* Al8LaY3 in No. 156: r2SCAN mean atoms-in-molecules (AIM) basin volume for La 23.2 Å3, mean atoms-in-molecules (AIM) basin volume for Y 17.2 Å3, mean atoms-in-molecules (AIM) basin volume for Al 21.8 Å3
* AsRh4Zn3 in No. 139: optB86b-vdW density of states within about 0.2 eV of the Fermi energy 0.271 states/eV per atom
* LiCuSi in Pnma: r2SCAN magnetization M 0.0 μB per atom
* Cl8PbSn2Sr in No. 2: r²SCAN+rVV10 electric field gradient V_zz at Sr 3.43 ×10²¹ V/m², EFG asymmetry parameter η at the Sr site 0.89, magnitude of e²qQ/h at the Sr site 25.3 MHz, highest NQR transition frequency for Sr 3.93 MHz, electric field gradient V_zz at Pb 7.92 ×10²¹ V/m², EFG asymmetry parameter η at the Pb site 0.93
* CoSbZn in No. 62, 121Sb Mössbauer spectrum: r2SCAN isomer shift at Sb nuclei (InSb standard) 1.38 mm/s, Sb quadrupole interaction eQV_zz 3.39 mm/s, electric field gradient V_zz at Sb -7.74 ×10²¹ V/m², EFG asymmetry parameter η at the Sb site 0.67
* AgCr4InS8 thiospinel, at 600 K: r2SCAN lattice component of thermal conductivity (κ_l) 4.1 W m-1 K-1, k_L (no isotope scattering) 4.1 W m-1 K-1, phonon thermal conductivity for a grain size of 100 nm 2.4 W m-1 K-1, lattice thermal diffusivity 1.9 mm²/s, C_V 2.09 MJ/(m³ K), anharmonic linewidth/frequency (heat-capacity-weighted, %) 1.7
* La4NiRh in No. 11: r2SCAN resistivity–mean free path product along the worst axis 21.3 ×10⁻¹⁶ Ω m²
* Na3Sr2PaSe6 in C2/m: r²SCAN+rVV10 calculated E_g 1.9 eV